Crystal & Space group & System & Functional & Remark & Result & experimental value \\
\hline
Nb2Co5NiAl4 & I4/mmm, No. 139 & - & r²SCAN & - & bulk modulus B_0 204 GPa & - \\
anatase-type SnO2 & I41/amd & temperature: 300 & r²SCAN & - & lattice thermal conductivity along the c axis at 300 K (BTE, r2SCAN) 17.97 W/m·K & SnO2 (tetragonal, P42/mnm): thermal conductivity 51.4 W/(m K) (single crystal, along c, 298 K, laser flash) \\
C12H16I3KMnO15 & P1, No. 1 & - & r2SCAN+U+rVV10 & - & formation enthalpy -0.82 eV atom⁻¹ & - \\
ScNi3Zn9 & C2/m, No. 12 & - & r²SCAN & - & volume per atom 13.6 Å^3/atom & - \\
Fm-3m ZrN(100) on P6/mmm TaB2(10-12) & - & - & r2SCAN+rVV10 & - & work of interfacial separation 3.97 J/m²; d_min (film–substrate) 2.22 Å; contact potential -2.01 eV & - \\
Y2Pt9In & P4/mmm & - & r²SCAN & - & CIE L* 81; a* coordinate in CIELAB color space -1; color parameter b* -5; C* 5 & - \\
C15H18N2O2S & P-1 & - & r2SCAN+rVV10 & - & number of electrons in occupied 2p states per N atom 3.8; nitrogen 2p band centre (filled states only, valence band top at zero) -4.91 eV; number of electrons in occupied 3p states per S atom 1.6; sulfur 3p band centre (filled states only, valence band top at zero) -7.24 eV & - \\
AgInGeS3 & Cmcm, No. 63 & - & HSE & - & calculated energy gap 1.65 eV & - \\
KNaPbCl6 & P-31c, No. 163 & - & r2SCAN+rVV10 & - & avg. Bader vol. (K) 21.7 Å^3; avg. Bader vol. (Na) 9.1 Å^3; avg. Bader vol. (Pb) 16.4 Å^3; avg. Bader vol. (Cl) 35.6 Å^3 & - \\
Ba3DyRhO6 & R-3c & - & HSE & 4f levels left out & calculated direct gap E_g^dir 3.91 eV & - \\
LuFe2O4 & P1 & - & r2SCAN+U & - & average Bader charge of Lu 2.21 e; average Bader charge of Fe 1.65 e; average Bader charge of O -1.38 e & - \\
interface between largely disordered AlNi and Al2O3, with 4.5 O/nm² at the interface & - & - & r²SCAN & a learned potential made the glass; this method failed its lab check & EWF 4.169 eV & - \\